| Formula | Space group | Theory | Cohesive energy E_c including the spin-orbit interaction [eV atom⁻¹] |
|---|---|---|---|
| orthorhombic Y2W3O12 | - | r²SCAN | 6.67 |
| Na4WO2N2 | P-1, triclinic | r²SCAN | 4.32 |
| ZrFeIrAl | F-43m | r²SCAN | 5.68 |
| Rb3K2OsO6 | C2/m, monoclinic | r²SCAN | 3.91 |